First-principles data

Formula; Space group; System; Method; Result
NbV2Pt; P4_2/mmc, No. 131; -; DFT-r2SCAN; "electrons per atom (filled shells, Nb 4d) 4.4; band centre from the Fermi level (filled shells, Nb 4d) -2.58 eV; electrons per atom (filled shells, V 3d) 3.9; band centre from the Fermi level (filled shells, V 3d) -1.57 eV; electrons per atom (filled shells, Pt 5d) 8.8; band centre from the Fermi level (filled shells, Pt 5d) -4.47 eV"
Tl2CS3; C2/c, No. 15; conduction electrons; HSE06+SOC; "Seebeck coefficient at 900 K (doping 1e+18 per cm³) -706 μV/K; Seebeck coefficient at 900 K (doping 1e+19 per cm³) -508 μV/K; Seebeck coefficient at 900 K (doping 1e+20 per cm³) -312 μV/K; Seebeck coefficient at 900 K (doping 1e+21 per cm³) -128 μV/K"